DFT results

TbAuSn [P63mc] / r2SCAN with spin–orbit coupling (remark: The undoped crystal's own electrons and holes change the coefficient by 10 μV/K or more up to 10²⁰ per cm³ at 300 K, up to 10²⁰ at 600 K and up to 10²⁰ at 900 K, and the second set's often at heavier doping and lower temperature too. Those values, of which some even have their sign reversed, hang on the overlap, and on giving electrons and holes the same relaxation time. r2SCAN can close a real gap. In the DFT code and without spin-orbit coupling, HSE06 gives these bands no gap) / intrinsic charge-carrier density (n_i, 300 K): 2.4e+20 per cm³ / intrinsic charge-carrier density (n_i, 600 K): 2.7e+20 per cm³ / intrinsic charge-carrier density (n_i, 900 K): 3.2e+20 per cm³